Compound & Space group & Method & Result \\
\hline
Sc3SnO2 & P63/mmc, no. 194 & PBEsol & unit cell volume (12 atoms) 172.1 Å³ \\
B2S3 & Cmc21 & PBEsol & conventional cell volume 278.1 Å³; number of formula units Z 4; volume per atom 13.91 Å³ \\